rubidium hafnium oxide Rb$_2$Hf$_3$O$_7$ [#10]
functional: r2SCAN+rVV10
magnetic moment: 0.00 Bohr magnetons per atom

La4BiO4(SO4)(OH)S2 [P21/c]
functional: r2SCAN
magnetic moment: 0.00 Bohr magnetons per atom

UMnPN [P4/nmm]
functional: r2SCAN+rVV10
magnetic moment: 0.00 Bohr magnetons per atom

MnFeGeO4 [Cmc21]
functional: r2SCAN+U
remark: the magnetic order is undecided
magnetic moment: 0.57 Bohr magnetons per atom

lithium hydroxide (LiOH) [#40]
functional: r2SCAN+D4
magnetic moment: 0.00 Bohr magnetons per atom

tantalum tungsten rhodium silicide Ta$_3$W$_2$Rh$_3$Si$_4$ [#6]
functional: r2SCAN
magnetic moment: 0.00 Bohr magnetons per atom

ruthenium cobalt silicide RuCoSi [#216]
functional: PBEsol
magnetic moment: 0.47 Bohr magnetons per atom

cesium indium oxide CsInO$_2$ [#122]
functional: r2SCAN
magnetic moment: 0.00 Bohr magnetons per atom

Cu2Mn5O12 [P-1]
functional: r2SCAN+U
magnetic moment: 0.26 Bohr magnetons per atom

WB2PS3 [P-3m1]
functional: r2SCAN+rVV10
magnetic moment: 0.00 Bohr magnetons per atom

Pb2ThSi2O8 [C2/m]
functional: r2SCAN+rVV10
magnetic moment: 0.00 Bohr magnetons per atom

hafnium titanium carbide HfTi$_8$C [#65]
functional: r2SCAN
magnetic moment: 0.00 Bohr magnetons per atom

Zr$_5$Ga$_3$ intermetallic [#193]
functional: r2SCAN
magnetic moment: 0.15 Bohr magnetons per atom

RbPS$_2$ [#74]
functional: HSE06+D3
magnetic moment: 0.00 Bohr magnetons per atom

SrCaP2Se6 [R3]
functional: r2SCAN+rVV10
magnetic moment: 0.00 Bohr magnetons per atom

cesium cobalt sulfide CsCo$_2$S$_2$ [#139]
functional: r2SCAN
remark: the magnetic order is undecided
magnetic moment: 0.00 Bohr magnetons per atom

KSnGeH [#160]
functional: r2SCAN
magnetic moment: 0.00 Bohr magnetons per atom

Co$_3$PdPtCu intermetallic [#5]
functional: r2SCAN
magnetic moment: 1.09 Bohr magnetons per atom

AgCrTe2 [R3m]
functional: r2SCAN
magnetic moment: 0.00 Bohr magnetons per atom

calcium zinc silicide CaZnSi$_2$ [#63]
functional: r2SCAN
magnetic moment: 0.00 Bohr magnetons per atom

Ba$_2$In intermetallic [#62]
functional: r2SCAN
remark: the magnetic order is undecided
magnetic moment: 0.17 Bohr magnetons per atom

SrMg$_2$Sn$_2$ intermetallic [#129]
functional: r2SCAN+rVV10
magnetic moment: 0.00 Bohr magnetons per atom

tantalum diboride (TaB$_2$) [#166]
functional: PBE
magnetic moment: 0.00 Bohr magnetons per atom

calcium vanadium tungsten oxide Ca$_2$VWO$_6$ [#14]
functional: r2SCAN
magnetic moment: 0.00 Bohr magnetons per atom